Simulation summary

| crystal | symmetry | theory | result |
|---|---|---|---|
| L21 CeAu₂In | - | r2SCAN | mean Bader charge on cerium atoms 1.60 e; mean Bader charge on gold atoms -0.97 e; mean Bader charge on indium atoms 0.35 e |
| (C4H6O4)(CH4N2S)2 | P-1 | r2SCAN+rVV10 | mean Bader charge on carbon atoms 1.03 e; mean Bader charge on hydrogen atoms 0.31 e; mean Bader charge on oxygen atoms -1.19 e; mean Bader charge on nitrogen atoms -1.31 e; mean Bader charge on sulfur atoms -0.21 e |
| HgGa2SnCl8 | R-3m | r2SCAN+rVV10 | mean Bader charge on mercury atoms 0.05 e; mean Bader charge on gallium atoms 1.65 e; mean Bader charge on tin atoms 1.39 e; mean Bader charge on chlorine atoms -0.59 e |
| Ni₃PtGa₄ | R3 | r2SCAN | mean Bader charge on nickel atoms -0.24 e; mean Bader charge on platinum atoms -1.11 e; mean Bader charge on gallium atoms 0.46 e |
| Ca₁₁(CN₂)₂N₆ | P4₂/mnm | r2SCAN | mean Bader charge on calcium atoms 1.43 e; mean Bader charge on carbon atoms 1.59 e; mean Bader charge on nitrogen atoms -1.89 e |
| RbTl₃Cr₂Cl₉ | P3̄m1 | r2SCAN+U+rVV10 | mean Bader charge on rubidium atoms 0.88 e; mean Bader charge on thallium atoms 0.79 e; mean Bader charge on chromium atoms 1.54 e; mean Bader charge on chlorine atoms -0.70 e |
| La₂CF | R3̄m | r2SCAN | mean Bader charge on lanthanum atoms 1.49 e; mean Bader charge on carbon atoms -2.07 e; mean Bader charge on fluorine atoms -0.91 e |
| Pt₃Si | P2₁/m | r2SCAN | mean Bader charge on platinum atoms -0.52 e; mean Bader charge on silicon atoms 1.56 e |
| YGeS | I4/mmm | r2SCAN | mean Bader charge on yttrium atoms 1.90 e; mean Bader charge on germanium atoms -0.53 e; mean Bader charge on sulfur atoms -1.38 e |
| Ir₂WAl | P4/mmm | r2SCAN | mean Bader charge on iridium atoms -1.63 e; mean Bader charge on tungsten atoms 1.01 e; mean Bader charge on aluminum atoms 2.26 e |
| CsEuS₂ | R3̄m | r2SCAN+rVV10 | mean Bader charge on cesium atoms 0.79 e; mean Bader charge on europium atoms 1.77 e; mean Bader charge on sulfur atoms -1.28 e |
| (N₂H₆)Br₂·2H₂O | P2₁/c | r2SCAN+rVV10 | mean Bader charge on nitrogen atoms -0.84 e; mean Bader charge on hydrogen atoms 0.56 e; mean Bader charge on oxygen atoms -1.24 e; mean Bader charge on bromine atoms -0.73 e |
| Ba₆PtAu₂In | R3 | r2SCAN | mean Bader charge on barium atoms 1.09 e; mean Bader charge on platinum atoms -1.90 e; mean Bader charge on gold atoms -1.46 e; mean Bader charge on indium atoms -1.73 e |
| C7H13O8N | P1 | r2SCAN+rVV10 | mean Bader charge on carbon atoms 0.97 e; mean Bader charge on hydrogen atoms 0.33 e; mean Bader charge on oxygen atoms -1.24 e; mean Bader charge on nitrogen atoms -1.12 e |
| Y4AuSe3 | Cmmm | r2SCAN | mean Bader charge on yttrium atoms 1.75 e; mean Bader charge on gold atoms -2.29 e; mean Bader charge on selenium atoms -1.58 e |
| CaB₄O₆F₂ | P1̄ | r2SCAN | mean Bader charge on calcium atoms 1.71 e; mean Bader charge on boron atoms 2.45 e; mean Bader charge on oxygen atoms -1.63 e; mean Bader charge on fluorine atoms -0.86 e |
| CaGa₆Al₂ | Immm | r2SCAN | mean Bader charge on calcium atoms 1.40 e; mean Bader charge on gallium atoms -0.54 e; mean Bader charge on aluminum atoms 0.93 e |
| CaHoCuSe3 | Cmcm | r2SCAN | mean Bader charge on calcium atoms 1.53 e; mean Bader charge on holmium atoms 1.87 e; mean Bader charge on copper atoms 0.27 e; mean Bader charge on selenium atoms -1.22 e |
| LaCu2Zn10 | Fmmm | r2SCAN | mean Bader charge on lanthanum atoms 1.37 e; mean Bader charge on copper atoms -0.27 e; mean Bader charge on zinc atoms -0.08 e |
| Y₂Pd₃PtAl₄ | P4̄m2 | r2SCAN | mean Bader charge on yttrium atoms 1.79 e; mean Bader charge on palladium atoms -2.50 e; mean Bader charge on platinum atoms -2.42 e; mean Bader charge on aluminum atoms 1.59 e |
| NiPd₂Te₄ | C2/m | r2SCAN | mean Bader charge on nickel atoms 0.16 e; mean Bader charge on palladium atoms -0.14 e; mean Bader charge on tellurium atoms 0.03 e |
| Sc6PtCu5 | Cmmm | r2SCAN | mean Bader charge on scandium atoms 1.53 e; mean Bader charge on platinum atoms -2.25 e; mean Bader charge on copper atoms -1.38 e |
| Mn₃O₄F₂ | C2/m | r2SCAN+U | mean Bader charge on manganese atoms 1.97 e; mean Bader charge on oxygen atoms -1.10 e; mean Bader charge on fluorine atoms -0.76 e |
| Ce₂AsTe₃ | P4̄m2 | r2SCAN+rVV10 | mean Bader charge on cerium atoms 1.64 e; mean Bader charge on arsenic atoms -0.65 e; mean Bader charge on tellurium atoms -0.87 e |
| PbBi3O7 | C2221 | r2SCAN | mean Bader charge on lead atoms 2.16 e; mean Bader charge on bismuth atoms 2.04 e; mean Bader charge on oxygen atoms -1.18 e |
| SrAuZn₂Si | Imm2 | r2SCAN | mean Bader charge on strontium atoms 1.39 e; mean Bader charge on gold atoms -1.04 e; mean Bader charge on zinc atoms -0.03 e; mean Bader charge on silicon atoms -0.30 e |
| RhPt₄In | C2/m | r2SCAN | mean Bader charge on rhodium atoms 0.09 e; mean Bader charge on platinum atoms -0.30 e; mean Bader charge on indium atoms 1.10 e |
| LaCu3Pd4O12 | Im-3 | r2SCAN+U | mean Bader charge on lanthanum atoms 2.18 e; mean Bader charge on copper atoms 1.23 e; mean Bader charge on palladium atoms 1.44 e; mean Bader charge on oxygen atoms -0.97 e |
| SrNi6Sn6 | Immm | r2SCAN | mean Bader charge on strontium atoms 1.22 e; mean Bader charge on nickel atoms -0.30 e; mean Bader charge on tin atoms 0.09 e |
| CaPtAs | I4₁md | r2SCAN | mean Bader charge on calcium atoms 1.47 e; mean Bader charge on platinum atoms -1.00 e; mean Bader charge on arsenic atoms -0.47 e |
| ThCo9Si2 | I41/amd | r2SCAN | mean Bader charge on thorium atoms 1.80 e; mean Bader charge on cobalt atoms -0.23 e; mean Bader charge on silicon atoms 0.11 e |
| SrSc4Al5 | P4/mmm | r2SCAN | mean Bader charge on strontium atoms 1.14 e; mean Bader charge on scandium atoms 1.30 e; mean Bader charge on aluminum atoms -1.27 e |